Computed values

| Crystal | Symmetry | System | Theory | Remark | Result |
|---|---|---|---|---|---|
| PtSSe on Mo0.5W0.5Te2 | - | - | r2SCAN+rVV10 with HSE06 band edges | - | CBO (PtSSe − Mo0.5W0.5Te2) -0.239 eV |
| Cs2SnTe3 | C2/m | (110) surface | DFT (r2SCAN) | - | E_surf 0.12 J/m² |
| Ge/Si0.53125Ge0.40625Sn0.0625 heterojunction grown on Si0.25Ge0.75(001) | - | - | HSE06 with spin–orbit coupling | - | VBO (Ge − Si0.53125Ge0.40625Sn0.0625) 0.400 eV; calculated band gap Eg of Ge 0.704 eV; calculated band gap Eg of Si0.53125Ge0.40625Sn0.0625 0.873 eV |
| ScCo2Ge2 | I4/mmm | - | DFT (r2SCAN) | - | g(EF) 0.41 per eV per atom |
| LiY(CN2)2 | Pbcn | holes | r2SCAN with spin–orbit coupling | - | peak thermoelectric power factor per relaxation time at 300 K 10 ×10¹⁰ W/(m K² s); peak thermoelectric power factor per relaxation time at 900 K 33 ×10¹⁰ W/(m K² s) |
| Ag2HgGeTe2Se2 | C2 | - | r2SCAN with spin–orbit coupling | The undoped crystal's own electrons and holes change the coefficient by 10 μV/K or more up to 10¹⁸ per cm³ at 300 K, up to 10¹⁹ at 600 K and up to 10²⁰ at 900 K, and the second set's often at heavier doping and lower temperature too. Those values, of which some even have their sign reversed, hang on the gap, and on giving electrons and holes the same relaxation time. r2SCAN usually makes a gap too narrow. HSE06 gives these bands a gap of 0.46 eV | Seebeck coefficient at zero doping and T = 300 K -168 uV/K; Seebeck coefficient at zero doping and T = 600 K -119 uV/K; Seebeck coefficient at zero doping and T = 900 K -119 uV/K |
| CaNbOsGa | F-43m | - | DFT (r2SCAN) | doubtful | direction-averaged hole mass mh (harmonic mean) 0.871 m_e |
| rhombohedral Pd20Te7(01-12)/cubic Ge(100) Schottky contact | - | - | r2SCAN+rVV10 with HSE06 band edges | this method failed a lab check: a barrier's change between two metals on one substrate | Schottky barrier Φn 0.66 eV; Schottky barrier Φp 0.01 eV |
| CuPtTe4 | P2/m | - | r2SCAN+rVV10 | - | interband contribution to ε2 at 0.5 eV 48; interband contribution to ε2 at 0.75 eV 35; interband contribution to ε2 at 1 eV 30; interband contribution to ε2 at 1.25 eV 25; interband contribution to ε2 at 1.5 eV 21; interband contribution to ε2 at 2 eV 18 |
| Y3BiSb2 | Immm | spin-orbit: if heavy | the bands' velocities (r2SCAN, with PBEsol's spin-orbit correction) | - | r2SCAN plasma frequency 2.05 eV |
| film of hexagonal Hf2S(10-12) on rhombohedral AgInO2(01-12) | - | - | r2SCAN+rVV10 | this method failed a lab check: work of separation | work of interfacial separation 4.29 J/m² |
| Pb6In10S21 | C2/m | - | DFT (r2SCAN) | - | bulk modulus 59.8 GPa |
| RbLiTlF5 | C2/c | - | r2SCAN shifted to the HSE06 gap | - | principal index of refraction at λ = 589 nm with vibration direction 13° from c 1.47; refractive index at 589 nm in a direction 37° from the a axis 1.49; refractive index along the b axis at 589 nm 1.49 |
| K4GaBr7 | C2 | - | hybrid DFT (HSE06) | - | calculated energy band gap 3.96 eV |
| HoBi2O4Br | P4/mmm | - | DFT (r2SCAN) | - | high-frequency dielectric constant 5.35; lattice contribution to the static dielectric constant 18.0; optical index n 2.31; optical birefringence 0.157; optical reflectivity at photon energies below Eg 0.157; electronic polarizability αe 19.5 Å³ per formula unit |
| NaMnUSe4 | Imma | - | r2SCAN+rVV10 | - | dNN(Mn–Se) 2.60 Å; dNN(Na–Se) 2.75 Å; dNN(U–Se) 2.77 Å |